- ordered GeSe0.5Te0.5 (Pmc21): rev-vdW-DF2 unit cell volume (8 atoms) 208.3 Å³, volume per atom 26.04 Å³
- C6H4CdN4S2 (P21/m): r²SCAN+rVV10 unit cell volume (34 atoms) 459.3 Å³, volume per atom 13.51 Å³